DFT results

With r2SCAN, we obtain for Ge₄Si₃C in Pm, No. 6 ((100) biaxial strain, ε = -3.6%) (remark: without LO-TO splitting) a highest phonon wavenumber at q = 0 (without LO–TO splitting) of 595 cm-1.

With PBEsol, we obtain for ordered Ga₀.₅Al₀.₅P in P3m1, No. 156 ((0001) biaxial strain, ε = +2%) (remark: without LO-TO splitting) a highest phonon wavenumber at q = 0 (without LO–TO splitting) of 417 cm-1.

Calculations on LiAsF₆·H₂O in Imma, No. 74 with r2SCAN (remark: without LO-TO splitting) yield a highest phonon wavenumber at q = 0 (without LO–TO splitting) of 3738 cm-1.

Calculations on Y₂MgMnO₆ in P2₁/c, No. 14 with r2SCAN+U (remark: without LO-TO splitting) yield a highest phonon wavenumber at q = 0 (without LO–TO splitting) of 684 cm-1.

Calculations on PdSnIn2 in Cmmm with LDA (remark: doubtful: it relaxed to a cell whose proportions differ from the given one's by over 8%; without LO-TO splitting) yield a highest phonon wavenumber at q = 0 (without LO–TO splitting) of 181 cm-1.

Calculations on SnZnS₂ in R3̄m, No. 166 with MACE-MPA-0 (machine-learned potential) (remark: without LO-TO splitting) yield a highest phonon wavenumber at q = 0 (without LO–TO splitting) of 242 cm-1.

Calculations on MgInGa₄O₈ in F4̄3m, No. 216 with HSE06 (remark: without LO-TO splitting) yield a highest phonon wavenumber at q = 0 (without LO–TO splitting) of 653 cm-1.

Calculations on Mg3Y6Cu2Ni in Cmmm (+0.5% biaxial strain in the (010) plane) with PBEsol (remark: without LO-TO splitting) yield a highest phonon wavenumber at q = 0 (without LO–TO splitting) of 219 cm-1.

With r2SCAN+rVV10, we obtain for Ba₂SnSbS₅ in Cmc2₁, No. 36 (remark: has imaginary modes; without LO-TO splitting) a highest phonon wavenumber at q = 0 (without LO–TO splitting) of 330 cm-1.

Calculations on CuMgAs in P6₃mc, No. 186 with HSE06 (remark: without LO-TO splitting) yield a highest phonon wavenumber at q = 0 (without LO–TO splitting) of 317 cm-1.

Calculations on LaTeO₃F in P1̄, No. 2 (under uniaxial strain of -0.5% in the [100] direction) with r2SCAN (remark: without LO-TO splitting) yield a highest phonon wavenumber at q = 0 (without LO–TO splitting) of 786 cm-1.

With PET-OMAD-S (machine-learned potential), we obtain for beta-NbNO (remark: without LO-TO splitting) a highest phonon wavenumber at q = 0 (without LO–TO splitting) of 777 cm-1.

With r2SCAN, we obtain for BaCa2SeO6 in R-3 (+2% biaxial strain in the (0001) plane) (remark: without LO-TO splitting) a highest phonon wavenumber at q = 0 (without LO–TO splitting) of 662 cm-1.

Calculations on BaSrSTe in R3m with PET-MAD-S 1.6+D3(BJ) (machine-learned potential) (remark: without LO-TO splitting) yield a highest phonon wavenumber at q = 0 (without LO–TO splitting) of 191 cm-1.

Calculations on Nb2Ni3 in Immm with PBEsol (remark: without LO-TO splitting) yield a highest phonon wavenumber at q = 0 (without LO–TO splitting) of 247 cm-1.

With PBEsol, we obtain for MgB₂C₂ in Pnnm, No. 58 (sheared by +1.8% between the [010] and [001] axes) (remark: without LO-TO splitting) a highest phonon wavenumber at q = 0 (without LO–TO splitting) of 1155 cm-1.

Calculations on CaBi in P6₃/mmc, No. 194 (under biaxial strain of +1.6% in the (0001) plane, other dimensions fixed) with PET-OMat-S (machine-learned potential) (remark: without LO-TO splitting) yield a highest phonon wavenumber at q = 0 (without LO–TO splitting) of 169 cm-1.

Calculations on BaCrF₄ in I4/mcm, No. 140 with r2SCAN+U (remark: without LO-TO splitting) yield a highest phonon wavenumber at q = 0 (without LO–TO splitting) of 471 cm-1.

With r2SCAN+rVV10, we obtain for BiScSeTe2 in R-3m (remark: without LO-TO splitting) a highest phonon wavenumber at q = 0 (without LO–TO splitting) of 245 cm-1.

Calculations on ZnGaON in Pca21 with r2SCAN (remark: without LO-TO splitting) yield a highest phonon wavenumber at q = 0 (without LO–TO splitting) of 709 cm-1.

Calculations on Mg₄P₂O in I4/mmm, No. 139 with HSE06 (remark: without LO-TO splitting) yield a highest phonon wavenumber at q = 0 (without LO–TO splitting) of 576 cm-1.

With r2SCAN, we obtain for In₅Ga₂P₅As₂ in R3m, No. 160 (remark: without LO-TO splitting) a highest phonon wavenumber at q = 0 (without LO–TO splitting) of 366 cm-1.

With r2SCAN+U+rVV10, we obtain for O1-CoO₂ in P3̄m1, No. 164 (remark: without LO-TO splitting) a highest phonon wavenumber at q = 0 (without LO–TO splitting) of 602 cm-1.

With r2SCAN+rVV10, we obtain for ZrMoS4 in Pmmn (remark: without LO-TO splitting) a highest phonon wavenumber at q = 0 (without LO–TO splitting) of 393 cm-1.

With PBEsol, we obtain for Ba₄PbTeSe₄ in I4/m, No. 87 (remark: without LO-TO splitting) a highest phonon wavenumber at q = 0 (without LO–TO splitting) of 133 cm-1.

Calculations on ordered Ga₀.₈Al₀.₂N in I4̄m2, No. 119 (in the In₄AlN₅ lattice) with r2SCAN (remark: without LO-TO splitting) yield a highest phonon wavenumber at q = 0 (without LO–TO splitting) of 581 cm-1.

With PET-MAD-S 1.6 (machine-learned potential), we obtain for CdLa₂ in Cmcm, No. 63 (remark: doubtful: it relaxed to a cell whose proportions differ from the given one's by over 8%; without LO-TO splitting) a highest phonon wavenumber at q = 0 (without LO–TO splitting) of 105 cm-1.

Calculations on In₃As₂P in I4̄m2, No. 119 with PBEsol (remark: without LO-TO splitting) yield a highest phonon wavenumber at q = 0 (without LO–TO splitting) of 297 cm-1.

Calculations on Hf₄RuAlC₂ in P6̄m2, No. 187 with PBEsol (remark: without LO-TO splitting) yield a highest phonon wavenumber at q = 0 (without LO–TO splitting) of 572 cm-1.

Calculations on TaWRu₄Ir₂ in C2/m, No. 12 with PBEsol (remark: without LO-TO splitting) yield a highest phonon wavenumber at q = 0 (without LO–TO splitting) of 254 cm-1.

With r2SCAN, we obtain for ZrMoO₅ in C2/c, No. 15 (remark: without LO-TO splitting) a highest phonon wavenumber at q = 0 (without LO–TO splitting) of 973 cm-1.

With r2SCAN, we obtain for RbNaMgO2 in C2/c (+1.5% biaxial strain in the (001) plane) (remark: without LO-TO splitting) a highest phonon wavenumber at q = 0 (without LO–TO splitting) of 556 cm-1.